Computed values

When an oxygen interstitial in dibarium germanate [P2_1/c] is calculated with r²SCAN with HSE06 band edges, the emission width at 300 K (electron capture at charge -1) is 0.86 eV.
When Cl on O's site in Hf3TiO8 [P-1] (site 2i at 0.43 0.66 0.92) is calculated with r²SCAN with HSE06 band edges (remark: further charges may be stable), the emission width at 300 K (hole capture at charge 0) is 0.60 eV.
When an oxygen vacancy in Mg4Sb2O9 [P-3c1] (site 6f at 0.29 0 0.25) is calculated with r²SCAN with HSE06 band edges, the emission width at 300 K (hole capture at charge +1) is 0.73 eV.
When a fluorine vacancy in LiTiF5 [C2/c] (site 8f at 0.03 0.26 0.46) is calculated with r²SCAN with HSE06 band edges (remark: further charges may be stable; Its formation energy is below zero at every Fermi level, so either the crystal takes up this defect in bulk, or a competing phase that would limit it isn't listed), the emission width at 300 K (hole capture at charge 0) is 0.86 eV.
We ran r²SCAN with HSE06 band edges on an oxygen-on-chlorine antisite in Pb2NbO2(SeO3)2Cl [P2_1] (remark: further charges may be stable) and found that its emission width at 300 K (electron capture at charge 0) is 0.61 eV.
We ran HSE06 hybrid DFT on an interstitial lithium atom in alpha-molybdic anhydride (remark: further charges may be stable) and found that its emission width at 300 K (hole capture at charge 0) is 0.61 eV.
When N on S's site in Mg2ZnSeS2 [Cmc21] is calculated with r²SCAN with HSE06 band edges, the emission width at 300 K (electron capture at charge 0) is 0.44 eV.
When a holmium dopant on a barium site in Ba2TiS4 [Pnma] (site 4c at 0.02 0.25 0.17) is calculated with r²SCAN+rVV10 with HSE06 band edges (remark: further charges may be stable), the emission width at 300 K (hole capture at charge 0) is 0.40 eV.
We ran r²SCAN with HSE06 band edges on interstitial H in cubic BaF2 [Fm-3m] and found that its emission width at 300 K (hole capture at charge -1) is 0.71 eV.
When N on O's site in V2O3(SeO3)2 [P21/c] (site 4e at 0.06 0.54 0.84) is calculated with r²SCAN+rVV10 with HSE06 band edges (remark: further charges may be stable), the emission width at 300 K (hole capture at charge -1) is 0.60 eV.
We ran r²SCAN with HSE06 band edges on N on O's site in MgGeTeO6 [P-31c] and found that its emission width at 300 K (hole capture at charge -1) is 0.71 eV.
We ran r²SCAN with HSE06 band edges on a hafnium-on-barium antisite in Ba3Hf2O7 [I4/mmm] (site 4e at 0 0 0.19) (remark: further charges may be stable) and found that its emission width at 300 K (hole capture at charge +1) is 0.79 eV.